Calculations on MnOsSi4 [No. 123] with PBEsol+DMFT yield a Sommerfeld coefficient γ of 6.648 mJ/(mol K²). Calculations on B12ScSr [No. 123] with DFT (r2SCAN) yield a convex hull distance ΔE_hull of 72 meV/atom, a cohesive energy per atom of 6.11 eV/atom, a density of states at the Fermi energy of 0.10 per eV per atom, a γ_bare of 3.2 mJ/(mol K²) and a density of 3.11 g/cm³.